First-principles data

Pb(AsF6)F (space group P-1) by r²SCAN+rVV10 → single-crystal elastic constant C45 1.5 GPa, single-crystal elastic constant C46 1.7 GPa, single-crystal elastic constant C56 2.8 GPa
trigonal PdTe2(0001)/orthorhombic YScO3(110) stack by r²SCAN+rVV10 → shortest interfacial contact distance 2.06 Å, interfacial dipole 1.57 eV
Ag4Al (space group I4/m) by r2SCAN → formation enthalpy 0.0 eV per atom
Na2Ag2NpTe4 (space group C2/m) by r²SCAN+rVV10 → energy above the hull (EAH) 20 meV atom⁻¹, E_coh 3.43 eV per atom, ρ 6.54 g/cm3, E_form (SOC) -0.801 eV per atom
pavonite (AgBi3S5) by HSE06 with spin–orbit coupling → ni(300 K) 6.6e+13 cm⁻³, ni(600 K) 9.9e+16 cm⁻³, ni(900 K) 1.7e+18 cm⁻³
MgSO4·H2O (space group C2/c), Cu on Mg's site by r²SCAN with HSE06 band edges → number of unpaired electrons per defect of charge +1 2, number of unpaired electrons per defect of charge 0 1, number of unpaired electrons per defect of charge -1 0.00
Pb4PBiO (space group I4mm), on the lattice of Ba4PBiO by PBEsol → average DOS within approximately ±0.2 eV of the Fermi level 0.139 states/eV per atom
zinc-blende boron nitride, Mn_i diffusion, q=0, unpaired electrons: 1 by RPA+ on HSE06's orbitals (remark: If the spin changes on the way, to 3 unpaired electrons, the barrier in r2SCAN could be as low as 1.60 eV; If the spin changes on the way, to 3 unpaired electrons, the barrier in HSE06 could be as low as 1.38 eV; this method missed its lab check) → activation energy for 3D migration 2.16 eV
Pd4AuCuSn4 (space group Pm) by r2SCAN → formation enthalpy -0.3 eV per atom
β-pyrochlore RbOs2O6 by rev-vdW-DF2 → formation enthalpy -1.3 eV per atom
TaRu3In2 (space group P4/mmm) by PET-MAD-S 1.6 (machine-learned potential) → atomic volume 16 A^3/atom
Ca4MgZnIn2 (space group R-3m) by r2SCAN (remark: metallic, and in good metals electrons carry most of the heat) → Pugh ratio (K/G) 1.56, longitudinal speed of sound 4.28 km/s, transverse elastic wave velocity vt 2.52 km/s, mean acoustic wave velocity 2.79 km/s, Debye temperature (ΘD) 275 K, amorphous limit of the lattice thermal conductivity 0.57 W m-1 K-1